First-principles data

When Y₂GaTe (Cmcm, #63) is calculated with HSE, the volume of the unit cell (16 atoms) is 422.4 Å³.

We ran PET-MAD-S 1.6 (machine-learned potential) on AgMg₅ (I4/mcm, #140) and found that its volume of the unit cell (Z = 4) is 539.6 Å³.

We ran DFT-LDA on Cs₂ScO₆Cl (Fm3̄m, #225) and found that its volume of the unit cell is 536.1 Å³ and its number of atoms in the cell is 40.

We ran vdW-DF2 on Al₃NP₂ (Imm2, #44) and found that its volume of the unit cell (12 atoms) is 209.1 Å³.

When Sn₃P₂Se₆ (P3̄, #147) is calculated with TM, the volume of the unit cell (Z = 1) is 292.0 Å³.

When Pt₅Rh₃ (R3̄m, #166) is calculated with r²SCAN, the volume of the unit cell (hexagonal axes) is 354.3 Å³, the number of formula units Z is 3 and the volume per atom is 14.76 Å³.

We ran MACE-MPA-0 (machine-learned potential) on Ge2O3 (P21/c) and found that its volume of the unit cell (20 atoms) is 232.1 Å³ and its volume per atom is 11.61 Å³.

When AlBF₆ (Fm3̄m, #225) is calculated with r²SCAN, the volume of the unit cell is 314.6 Å³ and the number of atoms in the cell is 32.

When CdSnS₃ (R32, #155) is calculated with SevenNet-0 (machine-learned potential), the volume of the unit cell (hexagonal axes, 30 atoms) is 686.8 Å³.

We ran r²SCAN on Cs2KIn3F12 (R-3m) and found that its volume of the unit cell (hexagonal axes) is 1040 Å³, its number of formula units Z is 3 and its volume per atom is 19.26 Å³.

We ran GGA-PBE on MgGeN2 (P3m1) and found that its volume of the unit cell (4 atoms) is 50.57 Å³.

When LiAgB₂Si₂ (P3̄m1, #164) is calculated with PET-OMat-S (machine-learned potential), the volume of the unit cell is 82.09 Å³ and the number of formula units Z is 1.

When In₃GaP₂As₂ (Cm, #8) is calculated with GGA-PBEsol, the volume of the unit cell (16 atoms) is 405.0 Å³ and the volume per atom is 25.31 Å³.

When Rb₂KBr₃ (P3̄m1, #164) is calculated with GGA-PBEsol, the volume of the unit cell is 230.7 Å³ and the number of formula units Z is 1.

We ran r2SCAN+rVV10 on AlSnO2 (P21/c) and found that its volume of the unit cell is 437.1 Å³ and its number of formula units Z is 8.

When BaMg₂Sb₂ (P3̄m1, #164) is calculated with DFT-LDA, the volume of the unit cell (Z = 1) is 152.8 Å³ and the volume per atom is 30.57 Å³.

When Zn₂Al (C2/m, #12) is calculated with HISS, the volume of the unit cell (12 atoms) is 185.9 Å³ and the volume per atom is 15.49 Å³.

When Mg₂Cu (Fddd, #70) is calculated with r²SCAN, the volume of the unit cell is 847.2 Å³ and the number of formula units Z is 16.

When In₃Al₄As₄Bi₃ (R3m, #160) is calculated with r²SCAN, the volume of the unit cell (hexagonal axes) is 1222 Å³, the number of formula units Z is 3 and the volume per atom is 29.09 Å³.

We ran optB88-vdW on MoWRh₄Cu₂ (Cmmm, #65) and found that its volume of the unit cell is 224.9 Å³ and its number of formula units Z is 2.

When La₅As₄Bi (I4/mmm, #139) is calculated with r²SCAN, the volume of the unit cell (20 atoms) is 623.7 Å³.

When CrRh3 (P63/mmc) is calculated with PET-OMat-S (machine-learned potential), the volume of the unit cell is 107.4 Å³, the number of formula units Z is 2 and the volume per atom is 13.43 Å³.

We ran r2SCAN+rVV10 on Al₂GeTe (R3̄m, #166) and found that its volume of the unit cell (hexagonal axes, 24 atoms) is 631.9 Å³.

We ran PET-OMat-S (machine-learned potential) on Mg2Sc2Pt4B (I4/mmm) and found that its volume of the unit cell (Z = 2) is 297.9 Å³.

When K₈Zn₁₁GeS₁₆ (C2, #5) is calculated with r²SCAN, the volume of the unit cell is 1673 Å³, the number of formula units Z is 2 and the volume per atom is 23.23 Å³.

We ran r²SCAN on MgCu₂SnS₄ (I4̄2m, #121) and found that its volume of the unit cell (16 atoms) is 329.7 Å³.

We ran r²SCAN on Ti₆VGa (Amm2, #38) and found that its volume of the unit cell is 268.8 Å³, its number of formula units Z is 2 and its volume per atom is 16.80 Å³.

When RhVTe4 (Cm) is calculated with r2SCAN+rVV10, the volume of the unit cell is 301.7 Å³ and the number of atoms in the cell is 12.

When NbTa₃B₄ (Pmm2, #25) is calculated with MACE-MPA-0 (machine-learned potential), the volume of the unit cell is 91.23 Å³ and the number of formula units Z is 1.

When Nb4Mo10P7S14 (P321) is calculated with r2SCAN+rVV10, the volume of the unit cell is 1219 Å³ and the number of formula units Z is 2.

When BiF₃ (P6₃/mmc, #194) is calculated with PBE+D3(BJ), the volume of the unit cell (8 atoms) is 104.2 Å³.

When AuNiSb₂ (P3̄m1, #164) is calculated with GGA-PBE, the volume of the unit cell is 83.56 Å³, the number of atoms in the cell is 4 and the volume per atom is 20.89 Å³.